crystal, space group, method, remark, direct optical absorption onset E_onset at 1 μm⁻¹ [eV], calculated absorption onset relative to the band gap [eV], direct optical absorption onset E_onset at 10 μm⁻¹ [eV], α_direct at λ = 589 nm [per μm], theoretical maximum power conversion efficiency of a 0.5 μm thick solar cell from direct absorption [%]
Ba2CdB6O12, R-3, r²SCAN shifted to the HSE06 gap, -, 7.06, 0.81, 7.88, 0.00, 0.0
monoclinic BiAcK2S4, P2/m, r²SCAN+rVV10 shifted to the HSE06 gap, -, 2.99, 0.30, 3.50, 0.00, 4.4
tetragonal Mg2Cs3H7, I4/mmm, r²SCAN shifted to the HSE06 gap, -, 4.47, 0.63, 5.02, 0.00, 0.0
orthorhombic C9H11ClCu2O10, Cmcm, r²SCAN+rVV10 shifted to the HSE06 gap, -, 4.03, 0.03, 5.91, 0.00, 0.0
monoclinic As2O3, P2_1, r²SCAN+rVV10 shifted to the HSE06 gap, -, 4.44, 0.14, 5.08, 0.00, 0.0
orthorhombic NpLiRbO3, Cmcm, r²SCAN shifted to the HSE06 gap, -, 2.98, 0.06, 3.05, 0.00, 4.9
La3Ga4AmO12, Pm, r²SCAN shifted to the HSE06 gap, -, 3.59, 0.26, 3.63, 0.00, 0.7
triclinic GdNaP2S6, P-1, r²SCAN shifted to the HSE06 gap, -, 3.58, 0.09, 4.30, 0.00, 0.9
rhombohedral Ti3Zn2O8, R-3m, r²SCAN shifted to the HSE06 gap, -, 3.82, 0.22, 4.28, 0.00, 0.2
PrAl3Br12, P3121, r²SCAN+rVV10 shifted to the HSE06 gap, 4f levels left out, 4.62, 0.00, 5.58, 0.00, 0.0
triclinic ZnBi2F12, P-1, r²SCAN+rVV10 shifted to the HSE06 gap, -, 4.51, 0.21, 4.90, 0.00, 0.0